{"formula": "CdSnI4", "sg": "R-3m, No. 166", "xc": "HSE06 with spin-orbit coupling where it matters, averaged at 300 K", "avg. m_h* at the HSE06 level [m0]": 1.14}